Pd6CuGa (P4/mmm, no. 123) by r2SCAN meta-GGA → energy above the convex hull 49 meV/atom, cohesive energy (E_coh) 4.17 eV per atom, DOS at the Fermi level 0.95 per eV per atom, unenhanced Sommerfeld coefficient γ 17.92 mJ/(mol K²), theoretical density 11.13 g cm⁻³
PtBe (Pm-3m, no. 221) by r2SCAN meta-GGA → energy above the convex hull 0.0 meV/atom, cohesive energy (E_coh) 5.50 eV per atom, DOS at the Fermi level 0.41 per eV per atom, unenhanced Sommerfeld coefficient γ 1.92 mJ/(mol K²), theoretical density 14.96 g cm⁻³, ΔE_f with SOC -0.742 eV per atom
SrPdCuSb2 (I-4m2, no. 119) by r2SCAN meta-GGA → energy above the convex hull 37 meV/atom, cohesive energy (E_coh) 3.62 eV per atom, DOS at the Fermi level 0.25 per eV per atom, unenhanced Sommerfeld coefficient γ 3.00 mJ/(mol K²), theoretical density 7.15 g cm⁻³, ΔE_f with SOC -0.638 eV per atom
La2Ru3Si (R-3m) by r2SCAN meta-GGA → energy above the convex hull 76 meV/atom, cohesive energy (E_coh) 5.68 eV per atom, DOS at the Fermi level 0.67 per eV per atom, unenhanced Sommerfeld coefficient γ 9.42 mJ/(mol K²), theoretical density 9.14 g cm⁻³
LaCe3Ac2N6 (C2/m, no. 12) by r2SCAN meta-GGA → energy above the convex hull 21 meV/atom, cohesive energy (E_coh) 5.82 eV per atom, DOS at the Fermi level 0.62 per eV per atom, unenhanced Sommerfeld coefficient γ 17.6 mJ/(mol K²), theoretical density 8.41 g cm⁻³, ΔE_f with SOC -1.519 eV per atom
Y2Ir5ZnB2 (P4/mbm, no. 127) by r2SCAN meta-GGA → energy above the convex hull 32 meV/atom, cohesive energy (E_coh) 6.50 eV per atom, DOS at the Fermi level 0.35 per eV per atom, unenhanced Sommerfeld coefficient γ 8.2 mJ/(mol K²), theoretical density 14.25 g cm⁻³, ΔE_f with SOC -0.708 eV per atom
Cu4MgGa2Al2O4(AsO4)4 (P1, no. 1) by r2SCAN meta-GGA → energy above the convex hull 73 meV/atom, cohesive energy (E_coh) 4.65 eV per atom, DOS at the Fermi level 0.29 per eV per atom, unenhanced Sommerfeld coefficient γ 22.4 mJ/(mol K²), theoretical density 4.06 g cm⁻³
GdOsIrSi2 (I-4m2, no. 119) by r2SCAN meta-GGA → energy above the convex hull 0.0 meV/atom, cohesive energy (E_coh) 6.70 eV per atom, DOS at the Fermi level 0.31 per eV per atom, unenhanced Sommerfeld coefficient γ 3.60 mJ/(mol K²), theoretical density 11.83 g cm⁻³, ΔE_f with SOC -0.967 eV per atom
Ca2RhZn (Amm2, no. 38) by r2SCAN meta-GGA → energy above the convex hull 22 meV/atom, cohesive energy (E_coh) 3.17 eV per atom, DOS at the Fermi level 0.41 per eV per atom, unenhanced Sommerfeld coefficient γ 3.88 mJ/(mol K²), theoretical density 4.30 g cm⁻³
o-Fe3B by r2SCAN meta-GGA → energy above the convex hull 21 meV/atom, cohesive energy (E_coh) 5.21 eV per atom, DOS at the Fermi level 0.43 per eV per atom, unenhanced Sommerfeld coefficient γ 4.04 mJ/(mol K²), theoretical density 7.45 g cm⁻³; vs measured: Fe3B (tetragonal, I-4): density = 7.3 g/cm³ (theoretical density)
Ti4Nb2Sn3C3 (C2/c, no. 15) by r2SCAN meta-GGA → energy above the convex hull 0.0 meV/atom, cohesive energy (E_coh) 6.05 eV per atom, DOS at the Fermi level 0.49 per eV per atom, unenhanced Sommerfeld coefficient γ 13.8 mJ/(mol K²), theoretical density 7.03 g cm⁻³, ΔE_f with SOC -0.697 eV per atom
In5Ga6Sn (C2/m, no. 12) by r2SCAN meta-GGA → energy above the convex hull 122 meV/atom, cohesive energy (E_coh) 2.57 eV per atom, DOS at the Fermi level 0.39 per eV per atom, unenhanced Sommerfeld coefficient γ 11.0 mJ/(mol K²), theoretical density 6.88 g cm⁻³, ΔE_f with SOC 0.122 eV per atom